DFT results

Q: What does r²SCAN give for AlMnCrNb (space group F4̄3m, cubic)?
A: The energy above hull (E_hull) is 37 meV per atom, the cohesive energy (E_coh) is 4.37 eV atom⁻¹, the total DOS at the Fermi energy is 0.02 per eV per atom, the unrenormalized Sommerfeld coefficient γ_0 is 0.24 mJ/(mol K²) and the calculated density is 6.77 g cm⁻³.

Task: estimate the r²SCAN result for ZnZr₂Sc (space group I4/mmm, tetragonal).
Answer: energy above hull (E_hull) 37 meV per atom, cohesive energy (E_coh) 4.39 eV atom⁻¹, total DOS at the Fermi energy 0.75 per eV per atom, unrenormalized Sommerfeld coefficient γ_0 7.04 mJ/(mol K²) and calculated density 5.79 g cm⁻³

Task: estimate the r²SCAN result for NiCo₃ (space group Cmmm, orthorhombic).
Answer: energy above hull (E_hull) 32 meV per atom, cohesive energy (E_coh) 4.70 eV atom⁻¹, total DOS at the Fermi energy 0.84 per eV per atom, unrenormalized Sommerfeld coefficient γ_0 7.88 mJ/(mol K²) and calculated density 9.14 g cm⁻³

Task: estimate the r²SCAN result for In₃Ir (space group P4₂/mnm, tetragonal).
Answer: energy above hull (E_hull) 0.0 meV per atom, cohesive energy (E_coh) 3.85 eV atom⁻¹, total DOS at the Fermi energy 0.19 per eV per atom, unrenormalized Sommerfeld coefficient γ_0 1.80 mJ/(mol K²), calculated density 9.91 g cm⁻³ and formation energy with SOC -0.256 eV atom⁻¹

Q: What does r²SCAN give for Rh₃NiLa₂ (space group R3̄m, rhombohedral)?
A: The energy above hull (E_hull) is 0.0 meV per atom, the cohesive energy (E_coh) is 5.46 eV atom⁻¹, the total DOS at the Fermi energy is 0.52 per eV per atom, the unrenormalized Sommerfeld coefficient γ_0 is 7.32 mJ/(mol K²) and the calculated density is 9.91 g cm⁻³.

Q: What does r²SCAN give for La3PdAg (space group P-1)?
A: The energy above hull (E_hull) is 60 meV per atom, the cohesive energy (E_coh) is 4.15 eV atom⁻¹, the total DOS at the Fermi energy is 0.85 per eV per atom, the unrenormalized Sommerfeld coefficient γ_0 is 10.00 mJ/(mol K²) and the calculated density is 7.22 g cm⁻³.

Q: What does r²SCAN give for FeCo2Ge2 (space group Pmma)?
A: The energy above hull (E_hull) is 110 meV per atom, the cohesive energy (E_coh) is 4.43 eV atom⁻¹, the total DOS at the Fermi energy is 0.71 per eV per atom, the unrenormalized Sommerfeld coefficient γ_0 is 8.40 mJ/(mol K²) and the calculated density is 8.37 g cm⁻³.

Task: estimate the r²SCAN result for Co₃ZrP₂ (space group C2/m, monoclinic).
Answer: energy above hull (E_hull) 50 meV per atom, cohesive energy (E_coh) 5.28 eV atom⁻¹, total DOS at the Fermi energy 0.37 per eV per atom, unrenormalized Sommerfeld coefficient γ_0 5.22 mJ/(mol K²) and calculated density 7.50 g cm⁻³

Q: What does r²SCAN give for Sn₆AuPd₃ (space group R3̄m, rhombohedral)?
A: The energy above hull (E_hull) is 3 meV per atom, the cohesive energy (E_coh) is 3.86 eV atom⁻¹, the total DOS at the Fermi energy is 0.34 per eV per atom, the unrenormalized Sommerfeld coefficient γ_0 is 7.9 mJ/(mol K²), the calculated density is 9.19 g cm⁻³ and the formation energy with SOC is -0.328 eV atom⁻¹.

Q: What does r²SCAN give for W₄ScY (space group F4̄3m, cubic)?
A: The energy above hull (E_hull) is 161 meV per atom, the cohesive energy (E_coh) is 6.51 eV atom⁻¹, the total DOS at the Fermi energy is 1.04 per eV per atom, the unrenormalized Sommerfeld coefficient γ_0 is 14.76 mJ/(mol K²), the calculated density is 12.56 g cm⁻³ and the formation energy with SOC is 0.172 eV atom⁻¹.

Q: What does r²SCAN give for Al₄Zn₂Sc₃ (space group C2/m, monoclinic)?
A: The energy above hull (E_hull) is 12 meV per atom, the cohesive energy (E_coh) is 3.76 eV atom⁻¹, the total DOS at the Fermi energy is 0.47 per eV per atom, the unrenormalized Sommerfeld coefficient γ_0 is 9.90 mJ/(mol K²) and the calculated density is 3.86 g cm⁻³.

Q: What does r²SCAN give for ZnNi₂Ca₈ (space group Cm, monoclinic)?
A: The energy above hull (E_hull) is 107 meV per atom, the cohesive energy (E_coh) is 2.48 eV atom⁻¹, the total DOS at the Fermi energy is 0.75 per eV per atom, the unrenormalized Sommerfeld coefficient γ_0 is 19.4 mJ/(mol K²) and the calculated density is 2.49 g cm⁻³.

Q: What does r²SCAN give for Rh₆WV₃ (space group P2₁/m, monoclinic)?
A: The energy above hull (E_hull) is 42 meV per atom, the cohesive energy (E_coh) is 5.81 eV atom⁻¹, the total DOS at the Fermi energy is 0.80 per eV per atom, the unrenormalized Sommerfeld coefficient γ_0 is 18.9 mJ/(mol K²), the calculated density is 11.51 g cm⁻³ and the formation energy with SOC is -0.341 eV atom⁻¹.

Task: estimate the r²SCAN result for NbTi₂Si (space group Cmcm, orthorhombic).
Answer: energy above hull (E_hull) 26 meV per atom, cohesive energy (E_coh) 5.63 eV atom⁻¹, total DOS at the Fermi energy 0.66 per eV per atom, unrenormalized Sommerfeld coefficient γ_0 6.28 mJ/(mol K²) and calculated density 5.52 g cm⁻³

Q: What does r²SCAN give for Ga₃Ni₂Ca (space group Cmcm, orthorhombic)?
A: The energy above hull (E_hull) is 0.0 meV per atom, the cohesive energy (E_coh) is 3.83 eV atom⁻¹, the total DOS at the Fermi energy is 0.48 per eV per atom, the unrenormalized Sommerfeld coefficient γ_0 is 6.84 mJ/(mol K²) and the calculated density is 6.28 g cm⁻³.

Q: What does r²SCAN give for GaPdCoTi (space group F4̄3m, cubic)?
A: The energy above hull (E_hull) is 37 meV per atom, the cohesive energy (E_coh) is 4.65 eV atom⁻¹, the total DOS at the Fermi energy is 0.38 per eV per atom, the unrenormalized Sommerfeld coefficient γ_0 is 3.56 mJ/(mol K²) and the calculated density is 8.47 g cm⁻³.

Q: What does r²SCAN give for ZnZr₂Ge₂ (space group C2/m, monoclinic)?
A: The energy above hull (E_hull) is 40 meV per atom, the cohesive energy (E_coh) is 4.79 eV atom⁻¹, the total DOS at the Fermi energy is 0.23 per eV per atom, the unrenormalized Sommerfeld coefficient γ_0 is 2.70 mJ/(mol K²) and the calculated density is 7.34 g cm⁻³.

Q: What does r²SCAN give for τ-boride Ni₂₁B₆Sb₂?
A: The energy above hull (E_hull) is 0.0 meV per atom, the cohesive energy (E_coh) is 5.07 eV atom⁻¹, the total DOS at the Fermi energy is 0.61 per eV per atom, the unrenormalized Sommerfeld coefficient γ_0 is 41.5 mJ/(mol K²), the calculated density is 8.86 g cm⁻³ and the formation energy with SOC is -0.241 eV atom⁻¹.

Q: What does r2SCAN+rVV10 give for PtAu2In2Bi2 (space group C2/m)?
A: The energy above hull (E_hull) is 38 meV per atom, the cohesive energy (E_coh) is 3.68 eV atom⁻¹, the total DOS at the Fermi energy is 0.31 per eV per atom, the unrenormalized Sommerfeld coefficient γ_0 is 5.11 mJ/(mol K²), the calculated density is 12.19 g cm⁻³ and the formation energy with SOC is -0.199 eV atom⁻¹.

Task: estimate the r2SCAN+rVV10 result for IrIn₆Cl₁₀ (space group P1̄, triclinic).
Answer: energy above hull (E_hull) 43 meV per atom, cohesive energy (E_coh) 3.31 eV atom⁻¹, total DOS at the Fermi energy 0.14 per eV per atom, unrenormalized Sommerfeld coefficient γ_0 5.8 mJ/(mol K²), calculated density 4.37 g cm⁻³ and formation energy with SOC -1.156 eV atom⁻¹

Task: estimate the r²SCAN result for FeRuAl2 (space group P2/m).
Answer: energy above hull (E_hull) 80 meV per atom, cohesive energy (E_coh) 5.04 eV atom⁻¹, total DOS at the Fermi energy 0.35 per eV per atom, unrenormalized Sommerfeld coefficient γ_0 3.32 mJ/(mol K²) and calculated density 6.72 g cm⁻³

Q: What does r²SCAN give for AgIr₂Y₂ (space group Immm, orthorhombic)?
A: The energy above hull (E_hull) is 26 meV per atom, the cohesive energy (E_coh) is 5.75 eV atom⁻¹, the total DOS at the Fermi energy is 0.49 per eV per atom, the unrenormalized Sommerfeld coefficient γ_0 is 5.75 mJ/(mol K²), the calculated density is 10.73 g cm⁻³ and the formation energy with SOC is -0.672 eV atom⁻¹.

Q: What does r²SCAN give for FeNbHfSi₂ (space group C2/m, monoclinic)?
A: The energy above hull (E_hull) is 60 meV per atom, the cohesive energy (E_coh) is 6.01 eV atom⁻¹, the total DOS at the Fermi energy is 0.59 per eV per atom, the unrenormalized Sommerfeld coefficient γ_0 is 7.00 mJ/(mol K²), the calculated density is 8.52 g cm⁻³ and the formation energy with SOC is -0.651 eV atom⁻¹.

Task: estimate the r²SCAN result for ZnSc₃O (space group C2/m, monoclinic).
Answer: energy above hull (E_hull) 104 meV per atom, cohesive energy (E_coh) 4.69 eV atom⁻¹, total DOS at the Fermi energy 0.47 per eV per atom, unrenormalized Sommerfeld coefficient γ_0 5.50 mJ/(mol K²) and calculated density 4.04 g cm⁻³